Calculated properties

MnCoRuGa intermetallic (F4̄3m, No. 216) by DFT (r2SCAN) → stiffness coefficient c11 263 GPa, stiffness coefficient c12 145 GPa, stiffness coefficient c44 141 GPa
Sc5IrAg4 (P4/mmm) by DFT (r2SCAN) → stiffness coefficient c11 119 GPa, stiffness coefficient c12 96.6 GPa, stiffness coefficient c13 86.5 GPa, stiffness coefficient c33 126 GPa, stiffness coefficient c44 53.2 GPa, stiffness coefficient c66 43.8 GPa
hafnium titanium aluminum carbide Hf₂Ti₄Al₃C₃ (C2/c, No. 15) by DFT (r2SCAN) → stiffness coefficient c11 327 GPa, stiffness coefficient c12 69.8 GPa, stiffness coefficient c13 51.6 GPa, stiffness coefficient c22 325 GPa, stiffness coefficient c23 51.5 GPa, stiffness coefficient c33 277 GPa
palladium iridium fluoride PdIrF₆ (P3̄1c, No. 163) by DFT (r2SCAN) → stiffness coefficient c11 69.2 GPa, stiffness coefficient c12 35.3 GPa, stiffness coefficient c13 44.2 GPa, stiffness coefficient c33 83.7 GPa, stiffness coefficient c44 36.3 GPa, stiffness coefficient c15 -3.9 GPa
Ga₂MoO₁₀Se₂ (Pnma, No. 62) by DFT (r2SCAN) → stiffness coefficient c11 61.3 GPa, stiffness coefficient c12 28.2 GPa, stiffness coefficient c13 26.8 GPa, stiffness coefficient c22 127 GPa, stiffness coefficient c23 32.9 GPa, stiffness coefficient c33 63.9 GPa
PdCuAu₄ intermetallic (C2/m, No. 12) by DFT (r2SCAN) (remark: elastically unstable) → stiffness coefficient c46 23.9 GPa
HfZrNiIr intermetallic (F4̄3m, No. 216) by DFT (r2SCAN) → stiffness coefficient c11 204 GPa, stiffness coefficient c12 162 GPa, stiffness coefficient c44 53.5 GPa
CuNi₂P₂O₈ (P1̄, No. 2) by r²SCAN+U → stiffness coefficient c45 -5.4 GPa, stiffness coefficient c46 6.6 GPa, stiffness coefficient c56 -1.4 GPa
copper vanadium telluride CuV₂Te₄ (Pm, No. 6) by DFT (r2SCAN) → stiffness coefficient c46 0.4 GPa
Y₅ScMg₄ intermetallic (P4/mmm, No. 123) by DFT (r2SCAN) → stiffness coefficient c11 63.1 GPa, stiffness coefficient c12 29.3 GPa, stiffness coefficient c13 39.5 GPa, stiffness coefficient c33 55.1 GPa, stiffness coefficient c44 46.8 GPa, stiffness coefficient c66 37.2 GPa
Ba6Pt2P (C2/m) by r²SCAN+rVV10 → stiffness coefficient c44 6.8 GPa, stiffness coefficient c55 9.5 GPa, stiffness coefficient c66 7.3 GPa, stiffness coefficient c15 1.7 GPa, stiffness coefficient c25 2.2 GPa, stiffness coefficient c35 5.9 GPa
lanthanum silver zinc silicide La₃Ag₂Zn₂Si₄ (Immm, No. 71) by DFT (r2SCAN) → stiffness coefficient c11 164 GPa, stiffness coefficient c12 46.7 GPa, stiffness coefficient c13 52.0 GPa, stiffness coefficient c22 137 GPa, stiffness coefficient c23 51.4 GPa, stiffness coefficient c33 166 GPa